First-principles data

| crystal | symmetry | case | functional | remark | result |
|---|---|---|---|---|---|
| Ge2Sb2Se5 | P-3m1, no. 164 | holes in the valence band | HSE06 with spin–orbit coupling | - | Seebeck coefficient at 600 K (doping 1e+20 per cm³) 55 μV/K; Seebeck coefficient at 600 K (doping 1e+21 per cm³) 22 μV/K |
| Zn3Ca3Te2O12 garnet | - | V_{O} defect | r2SCAN with HSE06 band edges | further charges may be stable | unpaired electrons (charge +2) 0.00; unpaired electrons (charge +1) 1; unpaired electrons (charge 0) 0.00 |
| Rh5MnSc2B2 | P4/mbm, no. 127 | - | r2SCAN | - | reflectance (450 nm) 44 %; reflectance (550 nm) 51 %; reflectance (633 nm) 56 %; reflectance (650 nm) 56 % |
| HgBeTe2 | I-42d | - | r2SCAN with spin–orbit coupling | - | undoped Seebeck coefficient (a, 600 K) -371 μV/K; undoped Seebeck coefficient (a, 900 K) -280 μV/K; undoped Seebeck coefficient (c, 600 K) 683 μV/K; undoped Seebeck coefficient (c, 900 K) 476 μV/K |
| NaIF | I4/mmm, no. 139 | - | HSE06 | - | density 3.812 g/cm³; mean distance to the nearest neighbour 2.334 Å; lattice constant a 3.836 Å; lattice constant c 20.00 Å; mean distance from the Na site to its 5 nearest neighbours 2.610 Å |
| PdNi3TiZr2As4 | Pm, no. 6 | - | r2SCAN | - | states at the Fermi level per eV per atom of its element (Zr 4d) 0.27; states at the Fermi level per eV per atom of its element (Ti 3d) 0.61; states at the Fermi level per eV per atom of its element (Ni 3d) 0.20; states at the Fermi level per eV per atom of its element (Pd 4d) 0.098; states at the Fermi level per eV per atom of its element (As 4s) 0.006; states at the Fermi level per eV per atom of its element (As 4p) 0.075 |
| NiAg2NaCl6 | P1, no. 1 | - | r2SCAN+U shifted to the HSE06 gap | - | refractive index at long wavelengths 3.20; electronic permittivity 10.2; refractive index at 589 nm 1.81; birefringence at long wavelengths 1.129; birefringence at 589 nm 0.606; onset of direct absorption at 1 per μm 0.72 eV |
| In3Pt2PdLa3 | P-62m, no. 189 | - | r2SCAN | - | interband ε2 (0.5 eV) 52; interband ε2 (0.75 eV) 27; interband ε2 (1 eV) 22; interband ε2 (1.25 eV) 26; interband ε2 (1.5 eV) 27; interband ε2 (2 eV) 18 |